Computed values

| Formula | Space group | Method | Result | experimental value |
|---|---|---|---|---|
| orthorhombic La₂ZnGe₆ | Amm2 | r²SCAN | density 6.50 g/cm³; energy above competing phases 107 meV/atom; cohesive energy 4.06 eV/atom; states at Fermi level 0.30 per eV per atom | - |
| NiPt2Zn3Sn3 | I-4m2 | r²SCAN | density 9.89 g/cm³; energy above competing phases 33 meV/atom; cohesive energy 3.74 eV/atom; states at Fermi level 0.37 per eV per atom | - |
| TlSbSe2 | P63mc | r2SCAN+rVV10 | density 7.07 g/cm³; energy above competing phases 15 meV/atom; cohesive energy 3.01 eV/atom | - |
| hexagonal Gd₂Ta₃N₅ | P6₃/mmc | r²SCAN | density 12.93 g/cm³; energy above competing phases 77 meV/atom; cohesive energy 7.04 eV/atom; states at Fermi level 0.03 per eV per atom | - |
| Mn2OCl2 | I4/mmm | r2SCAN+U | density 3.30 g/cm³; energy above competing phases 120 meV/atom | - |
| tetragonal dizirconium silicide | I4/mmm | r²SCAN | density 5.98 g/cm³; cohesive energy 6.08 eV/atom; states at Fermi level 0.54 per eV per atom | Zr2Si (C16 tetragonal, I4/mcm): density 5.96 g/cm³ |
| rhombohedral cadmium hydroxide bromide | R3m | r2SCAN+rVV10 | density 5.42 g/cm³; energy above competing phases -4 meV/atom; cohesive energy 3.15 eV/atom | - |
| cubic Ba₂SbBr | Fm3̄m | r2SCAN+rVV10 | density 5.53 g/cm³; energy above competing phases 60 meV/atom; cohesive energy 3.94 eV/atom | - |